crystal & space group & system & functional & result \\
\hline
LaMgAg2Au4 & R-3m & - & r2SCAN & 450 nm reflectance 63 %; 550 nm reflectance 66 %; 633 nm reflectance 68 %; 650 nm reflectance 69 % \\
SrCu6Sn2 & P4/mmm & - & r2SCAN & absorption cross section per particle volume (C_abs/V) for a small sphere immersed in water, 400 to 700 nm 22 μm²/μm³; absorption cross section per particle volume (C_abs/V) for a small sphere immersed in water, 700 to 1350 nm 6.2 μm²/μm³ \\
RuPdAl2 (100) & P4/mmm & terminated by half a plane of Al, with RuPd beneath & r2SCAN & workfunction 4.21 eV \\
LaDy3S6 & P21/m & evaluated at temperature T = 600 K & r2SCAN & κ_L along a 1.3 W/(m K); lattice thermal conductivity κ_l in the b direction 2.1 W/(m K); phonon thermal conductivity parallel to c 1.7 W/(m K) \\
Nb4Sn3 (101) & I4/mmm & 7.0 Å thick & r2SCAN & D(E) averaged from about 0.2 eV below to about 0.2 eV above E_F 0.619 states/eV per atom \\
PtS & P42/m & - & r2SCAN & optical dielectric constant 15.8; ionic dielectric constant ε_ion 0.87; refraction index 3.97; optical birefringence 0.073; sub-bandgap reflectance 0.357; α_el 6.83 Å³ per formula unit \\
InGa & C2/m & - & r2SCAN & average Bader charge of In 0.14 e; average Bader charge of Ga -0.14 e \\
Au3Cu12Zn10Ag2 & Fmm2 & middle pair & CHGNet 0.3.0 (machine-learned potential) & defect–defect interaction energy (negative if attractive) -0.009 eV \\